We ran r²SCAN+rVV10 with independent particles and HSE06's gap, at long wavelengths on sodium zinc trihydroxide (NaZn(OH)3) (P42bc, no. 106) (gap: HSE06, wavelength: 589, thickness: 500) and found that its long-wave refractive index by independent particles is 1.58 and its long-wave birefringence by independent particles is 0.015.